Calculated properties

HSE06 hybrid DFT run on Ir1 Sb1 Te1 (P2_13, No. 198), +2% biaxial strain in the (111) plane finished: calculated lowest direct band-gap energy E_dir = 1.572 eV, directional harmonic mean hole mass ⟨1/m_h*⟩⁻¹ = 0.258 m0, mean in-plane stress σ_∥ (positive = tensile) = 5.024 GPa
r2SCAN meta-GGA run on Al2 Ba3 Si4 (C2/m, No. 12) (remark: metallic, and in good metals electrons carry most of the heat) finished: B/G = 1.36, compressional wave velocity = 4.92 km s⁻¹, transverse acoustic velocity = 2.99 km s⁻¹, Debye sound velocity v_D = 3.31 km s⁻¹, Debye temperature θ_D = 332 K, minimum lattice thermal conductivity = 0.69 W/m·K
r2SCAN + SOC run on Co6 La12 Sn1 (Im-3, No. 204) finished: orbital moment μ_L of Co for spins parallel to the c axis = 0.038 Bohr magnetons, La orbital moment for magnetization along the a axis = -0.003 Bohr magnetons, Co orbital moment for magnetization along the a axis = 0.040 Bohr magnetons
r2SCAN+rVV10 and HSE06 run on AuSnF6 (P-1) finished: maximum polar LO phonon wavenumber = 661 cm⁻¹
r2SCAN meta-GGA run on Au1 Pt1 Zn1 Zr1 (F-43m, No. 216) finished: Im ε_inter at ħω = 3 eV = 9.9, Im ε_inter at ħω = 5 eV = 9.9
r2SCAN meta-GGA run on ordered In0.2Al0.8Sb (Imm2, No. 44), +3% biaxial strain in the (001) plane (remark: doubtful) finished: static dielectric constant ε_0 = 13
r2SCAN meta-GGA run on Ca2 Ga1 Ir2 Mg3 (Cm, No. 8) finished: elastic stiffness constant C46 = 4.3 GPa
r2SCAN meta-GGA run on Ga2SiF6 (Pnnm) finished: averaged Ga self-IFC = 46 N/m, averaged Si self-IFC = 596 N/m, averaged F self-IFC = 163 N/m